At the r2SCAN meta-GGA level, LaAg3In2 (space group P63/mmc) shows a cell volume V (Z = 2) of 272.0 Å³ and a volume per atom of 22.66 Å³.